Task: estimate the TM result for Al2O3 in R3m.
Answer: cell volume V (hexagonal axes) 136.1 Å³, number of atoms in the cell 15 and volume per atom 9.071 Å³

Q: What does r2SCAN+rVV10 give for rhombohedral Ta2VSe4S2 in R3m?
A: The volume of the unit cell (hexagonal axes, Z = 3) is 562.4 Å³.

Q: What does PET-MAD-S 1.6 (machine-learned potential) give for cubic NbIr3 in Pm-3m?
A: The unit cell volume (Z = 1) is 59.34 Å³ and the volume per atom is 14.84 Å³.

Q: What does r2SCAN give for cubic TiC?
A: The volume of the conventional unit cell (8 atoms) is 81.06 Å³.

Q: What does HSE06 give for tetragonal CsCuI2 in P4/nmm?
A: The volume of the conventional unit cell (8 atoms) is 317.7 Å³.

Q: What does vdW-DF3-opt2 give for Pb in Fm-3m?
A: The conventional cell volume is 124.0 Å³ and the number of atoms in the cell is 4.

Task: estimate the r2SCAN result for tetragonal CuZn2AlS4 in I-42m.
Answer: conventional cell volume (16 atoms) 303.5 Å³

Q: What does GFN1-xTB (tight binding) give for tetragonal Al2PAs in P-4m2?
A: The cell volume is 172.0 Å³, the number of formula units Z is 2 and the volume per atom is 21.50 Å³.